Calculations on Au7 Ni2 in P-31m (-1.5% uniaxial strain along [1-100]) with SevenNet-l3i5 (machine-learned potential) yield a total energy per atom referenced to zero strain of 0.986 meV atom⁻¹ and a uniaxial stress (+ tensile, − compressive) of -1.347 GPa.

Calculations on Ga1 Ir1 Th1 in P-62m with DFT-r2SCAN yield a CIELAB lightness L* of 75, a colour parameter a* of 4, a b* of -2 and a C* value in CIELAB color space of 5.

Calculations on As1 N1 Np2 O1 in P3m1 with DFT-r2SCAN yield a computed band gap with SOC of 0.00 eV.

Calculations on hafnium scandium oxide glass (Hf0.54Sc0.46O1.77) with r²SCAN+rVV10 (remark: a learned potential made the glass) yield a c_v (harmonic, 100 K) of 0.140 J/(g K), a c_v (harmonic, 150 K) of 0.218 J/(g K), a c_v (harmonic, 200 K) of 0.280 J/(g K), a c_v (harmonic, 250 K) of 0.326 J/(g K), a c_v (harmonic, 300 K) of 0.359 J/(g K) and a c_v (harmonic, 400 K) of 0.401 J/(g K).

Calculations on NbAgCu4 in F-43m with DFT-HSE06 (remark: without LO-TO splitting) yield a highest optical phonon frequency at Γ of 342 cm^-1.

Calculations on S2 Sn1 in Fd-3m with DFT-HSE06 yield an electronic part of the relative permittivity (ε_el) of 6.19, a refractive index of 2.49, an optical birefringence of 0.000, a below-gap reflectance of 0.182 and an electronic polarizability α_e of 10.8 Å³ per formula unit. Experiment gives S2 Sn1 (CdI2 type, P-3m1) a refractive index of 2.72 (single crystal, at 2100 nm, in the basal plane, 300 K, reflectivity) and a size of the birefringence of 0.69 (single crystal, at 690 nm). Experiment gives S2 Sn1 (P-3m1) an electronic permittivity of 5.7 (along c, infrared reflectivity).

With MACE-MPA-0 (machine-learned potential), we obtain for Cd4 Ni3 in R-3m a Hill shear modulus of 16.85 GPa, an E_VRH of 46.74 GPa, a C11 of 90.45 GPa, a C12 of 64.34 GPa, a C13 of 56.80 GPa and a C33 of 85.91 GPa.

With DFT-r2SCAN, we obtain for CaTi4Sn3O12 in Pmmn an incompressibility of 70 GPa.